{"compound": "Gd2Cu3P4", "space_group": "No. 72", "method": "PBE+U", "unit-cell volume [Å³]": 603.7, "number of atoms in the cell": 36, "volume per atom [Å³]": 16.77}
{"compound": "Ag7Al", "space_group": "No. 69", "method": "HSE06 hybrid DFT", "unit-cell volume (32 atoms) [Å³]": 555.0, "volume per atom [Å³]": 17.34}
{"compound": "Sr2PtO4", "space_group": "Cmmm", "method": "DFT (PBEsol)", "unit-cell volume (Z = 2) [Å³]": 232.9}
{"compound": "Ru2PdPt", "space_group": "No. 10", "method": "r2SCAN meta-GGA", "unit-cell volume (8 atoms) [Å³]": 114.5}
{"compound": "Ti2WO6", "space_group": "Pmn21", "method": "r2SCAN+U", "unit-cell volume [Å³]": 780.5, "number of atoms in the cell": 72, "volume per atom [Å³]": 10.84}
{"compound": "Ru6Ge2Si", "space_group": "No. 189", "method": "HSE06 hybrid DFT", "unit-cell volume (9 atoms) [Å³]": 119.6}
{"compound": "RuGe2", "space_group": "No. 140", "method": "DFT (PBEsol)", "unit-cell volume (12 atoms) [Å³]": 183.6}
{"compound": "Sc4IrPd2Ag", "space_group": "No. 166", "method": "r2SCAN meta-GGA", "unit-cell volume (hexagonal axes) [Å³]": 432.7, "number of formula units Z": 3}
{"compound": "BaZnSi", "space_group": "No. 194", "method": "r2SCAN meta-GGA", "unit-cell volume (6 atoms) [Å³]": 161.3, "volume per atom [Å³]": 26.89}
{"compound": "AlB2N2Sb", "space_group": "Cm", "method": "DFT-LDA", "unit-cell volume (Z = 2) [Å³]": 182.7}
{"compound": "WMo2Se4S2", "space_group": "No. 38", "method": "r2SCAN meta-GGA", "unit-cell volume (Z = 2) [Å³]": 417.2, "volume per atom [Å³]": 23.18}
{"compound": "Cr2SiO5", "space_group": "No. 141", "method": "r2SCAN meta-GGA", "unit-cell volume (32 atoms) [Å³]": 345.0}
{"compound": "KOs2O6", "space_group": "No. 162", "method": "DFT-LDA", "unit-cell volume [Å³]": 129.2, "number of formula units Z": 1}
{"compound": "AgCu4", "space_group": "No. 139", "method": "r2SCAN+D4", "unit-cell volume (Z = 2) [Å³]": 124.8}
{"compound": "MgZn4SeTe4", "space_group": "No. 44", "method": "r2SCAN meta-GGA", "unit-cell volume [Å³]": 566.4, "number of atoms in the cell": 20}
{"compound": "ZrFePd", "space_group": "No. 74", "method": "PET-OMat-S (machine-learned potential)", "unit-cell volume (12 atoms) [Å³]": 195.1}